{"compound": "monoclinic Bi2MnO4", "space_group": "P2_1", "method": "r²SCAN+rVV10", "unit cell volume (14 atoms) [Å³]": 234.5}
{"compound": "rhombohedral Na3Cr3NbS8", "space_group": "R-3m", "method": "r2SCAN meta-GGA", "unit cell volume (hexagonal axes) [Å³]": 853.6, "number of formula units Z": 3, "volume per atom [Å³]": 18.97}
{"compound": "trigonal Ag2Zn3Al4", "space_group": "P3m1", "method": "r2SCAN meta-GGA", "unit cell volume (Z = 1) [Å³]": 143.9}
{"compound": "Zn2PBr", "space_group": "P3m1", "method": "r²SCAN+D3(BJ)", "unit cell volume [Å³]": 93.32, "number of formula units Z": 1}
{"compound": "monoclinic Nb6Al2InC3", "space_group": "Cm", "method": "r2SCAN meta-GGA", "unit cell volume (24 atoms) [Å³]": 359.2, "volume per atom [Å³]": 14.97}
{"compound": "TaHfSi", "space_group": "P3212", "method": "GGA-PBEsol", "unit cell volume (Z = 3) [Å³]": 155.6}
{"compound": "rhombohedral MgNiAl4S8", "space_group": "R3m", "method": "r2SCAN meta-GGA", "unit cell volume (hexagonal axes) [Å³]": 764.4, "number of formula units Z": 3, "volume per atom [Å³]": 18.20}
{"compound": "orthorhombic zirconium disulphide", "space_group": "Pca2_1", "method": "r2SCAN meta-GGA", "unit cell volume [Å³]": 242.6, "number of atoms in the cell": 12, "volume per atom [Å³]": 20.22}
{"compound": "tetragonal Li2MnSiSe4", "space_group": "I-42m", "method": "GGA-PBEsol", "unit cell volume (16 atoms) [Å³]": 360.2}
{"compound": "tetragonal platinum", "space_group": "I4/mmm", "method": "GGA-PBEsol", "unit cell volume (2 atoms) [Å³]": 30.39}
{"compound": "tetragonal Cr3GaP", "space_group": "P-42_1m", "method": "GGA-PBEsol", "unit cell volume (Z = 2) [Å³]": 132.7}
{"compound": "tetragonal CuFe2InSe4", "space_group": "I-42m", "method": "r2SCAN meta-GGA", "unit cell volume (Z = 2) [Å³]": 375.5, "volume per atom [Å³]": 23.47}
{"compound": "trigonal In3P2As", "space_group": "P3m1", "method": "GGA-PBEsol", "unit cell volume [Å³]": 157.9, "number of formula units Z": 1, "volume per atom [Å³]": 26.31}
{"compound": "Sr24AlSb8O3(BO3)7", "space_group": "P-6m2", "method": "r²SCANh", "unit cell volume (Z = 1) [Å³]": 1366, "volume per atom [Å³]": 21.34}
{"compound": "monoclinic SiGe", "space_group": "Cm", "method": "GGA-PBEsol", "unit cell volume [Å³]": 342.7, "number of formula units Z": 8}
{"compound": "trigonal ZrHf2S2Se4", "space_group": "P-3m1", "method": "rVV10", "unit cell volume [Å³]": 223.5, "number of formula units Z": 1}
{"compound": "YAl2", "space_group": "Fd-3m", "method": "r2SCAN meta-GGA", "unit cell volume (24 atoms) [Å³]": 484.1, "volume per atom [Å³]": 20.17}
{"compound": "Cs2SiP2", "space_group": "Ibam", "method": "HSE06 hybrid DFT", "unit cell volume (20 atoms) [Å³]": 672.6, "volume per atom [Å³]": 33.63}
{"compound": "Be2BiCl", "space_group": "P3m1", "method": "DFT-LDA", "unit cell volume (Z = 1) [Å³]": 79.14, "volume per atom [Å³]": 19.78}
{"compound": "cubic FeCo3", "space_group": "Pm-3m", "method": "GGA-PBEsol", "unit cell volume [Å³]": 42.55, "number of atoms in the cell": 4}
{"compound": "tetragonal HfZrFe4Si2", "space_group": "P4/mmm", "method": "r2SCAN meta-GGA", "unit cell volume [Å³]": 101.3, "number of formula units Z": 1}
{"compound": "tetragonal CsRbSnF4", "space_group": "I4mm", "method": "r²SCAN+rVV10", "unit cell volume (14 atoms) [Å³]": 318.8}
{"compound": "tetragonal Sc8RuPd5CuHg", "space_group": "P4/nmm", "method": "r2SCAN meta-GGA", "unit cell volume (Z = 2) [Å³]": 577.0}
{"compound": "A15 Mo3Si", "space_group": "Pm-3n", "method": "r2SCAN meta-GGA", "unit cell volume [Å³]": 116.6, "number of formula units Z": 2}
{"compound": "orthorhombic Eu2Cu3P4", "space_group": "Ibam", "method": "PBE+U", "unit cell volume (36 atoms) [Å³]": 654.1, "volume per atom [Å³]": 18.17}
{"compound": "MgC2", "space_group": "C2/m", "method": "PET-MAD-S 1.6+D3(BJ) (machine-learned potential)", "unit cell volume (12 atoms) [Å³]": 144.5}
{"compound": "orthorhombic Mo4Co2NiRu", "space_group": "Pmm2", "method": "r2SCAN meta-GGA", "unit cell volume [Å³]": 211.9, "number of formula units Z": 2}
{"compound": "tetragonal ZrTiCo2P2", "space_group": "P-4m2", "method": "r2SCAN meta-GGA", "unit cell volume [Å³]": 85.63, "number of atoms in the cell": 6, "volume per atom [Å³]": 14.27}
{"compound": "tetragonal Ir2CuInB", "space_group": "P4/mmm", "method": "r2SCAN meta-GGA", "unit cell volume [Å³]": 68.95, "number of atoms in the cell": 5}
{"compound": "NiSn2", "space_group": "Fm-3m", "method": "rSCAN", "unit cell volume (12 atoms) [Å³]": 241.2}
{"compound": "cubic CrFeCoZn", "space_group": "F-43m", "method": "DFT-LDA", "remark": "doubtful: the cells may be in different spin or electronic states, so their differences needn't come from the stated change", "unit cell volume [Å³]": 175.4, "number of atoms in the cell": 16, "volume per atom [Å³]": 10.96}
{"compound": "tetragonal silicon(IV) sulfide", "space_group": "I-42d", "method": "PET-OMat-S+D3(BJ) (machine-learned potential)", "unit cell volume (Z = 4) [Å³]": 256.0, "volume per atom [Å³]": 21.33}